DFT results

Within DFT-r2SCAN, Ni₄Zn₃Sn [No. 59] is found to have a density of 9.10 g/cm³, an energy above competing phases of 51 meV/atom, a cohesive energy of 3.48 eV/atom and a states at Fermi level of 0.48 per eV per atom.
Na₂BaFeV₂O₈ [No. 12] was studied in r²SCAN+U, where its density equals 4.06 g/cm³.
Within DFT-r2SCAN, V3ZnC2 [P63/mmc] is found to have a density of 6.15 g/cm³, an energy above competing phases of 21 meV/atom, a cohesive energy of 5.62 eV/atom and a states at Fermi level of 0.48 per eV per atom.
KNaSiF6 [P321] was studied in DFT-r2SCAN, where its density equals 2.58 g/cm³ and its cohesive energy equals 4.68 eV/atom.
La8Fe4Ti4GeAsP2N12 [Pmm2] was studied in DFT-r2SCAN, where its density equals 6.25 g/cm³, its energy above competing phases equals -13 meV/atom, its cohesive energy equals 5.84 eV/atom and its states at Fermi level equals 0.05 per eV per atom.
Within r²SCAN+D3(BJ), HfTeHBr [Cm] is found to have a density of 7.734 g/cm³, a mean distance to the nearest neighbour of 2.468 Å and a mean distance from Te to its 6 nearest neighbours of 2.874 Å.
Within DFT-r2SCAN, Ta₂Ti₅ [No. 139] is found to have a density of 8.186 g/cm³, a mean distance to the nearest neighbour of 2.817 Å, a lattice constant a of 3.357 Å, a lattice constant c of 21.64 Å and a mean distance from the Ti site to its 8 nearest neighbours of 2.830 Å.
Within DFT-r2SCAN, BiSbO₃ [No. 4] is found to have a density of 7.13 g/cm³ and a cohesive energy of 4.02 eV/atom.
Within r²SCAN+rVV10, Zn₀.₄B₀.₃₇Si₀.₂₃O₁.₄₁₅ glass (remark: a learned potential made the glass) is found to have a density of 3.371 g/cm³, a Young's modulus of 61.286 GPa, a mean coordination of the cations of 3.775, a mean bond length of 1.716 Å and a formation energy of -2.320 eV/atom.
Within DFT-r2SCAN, Ba3Ti2O7 [I4/mmm] is found to have a density of 6.01 g/cm³.
Within DFT-r2SCAN, NaCl-type MgSe (+1.2% [001] uniaxial strain) is found to have a density of 4.178 g/cm³, a mean distance to the nearest neighbour of 2.724 Å, a shortest distance from Mg to its first shell of neighbours of 2.724 Å, a longest distance from Mg to its first shell of neighbours of 2.765 Å and a mean transverse strain of -0.269 %. In the lab, unstrained MgSe (rock salt, Fm-3m) shows a density of 4.21 g/cm³.
Within DFT-r2SCAN, NaPF₆ [No. 225] is found to have a density of 2.39 g/cm³, an energy above competing phases of 8 meV/atom and a cohesive energy of 4.17 eV/atom. In experiments on it, the density is 2.369 g/cm³ (298 K).
La₃Ga₂Se₇ [No. 4] was studied in r²SCAN+rVV10, where its density equals 5.86 g/cm³, its energy above competing phases equals 0 meV/atom and its cohesive energy equals 4.87 eV/atom.
Ta₀.₆₆Nb₀.₁₈Zr₀.₁₁La₀.₀₅O₂.₃₉₅ glass was studied in r²SCAN+rVV10 (remark: a learned potential made the glass), where its density equals 6.799 g/cm³, its Young's modulus equals 88.724 GPa, its mean coordination of the cations equals 5.886, its mean bond length equals 2.022 Å and its formation energy equals -3.090 eV/atom.
Ti₃Fe₄Ge₆ [No. 11] was studied in DFT-PBEsol, where its density equals 7.25 g/cm³, its energy above competing phases equals 166 meV/atom and its states at Fermi level equals 0.83 per eV per atom.
MnZnAl2Sb2Te2 [R3m] was studied in r²SCAN+rVV10, where its density equals 4.76 g/cm³, its energy above competing phases equals 25 meV/atom and its cohesive energy equals 3.27 eV/atom.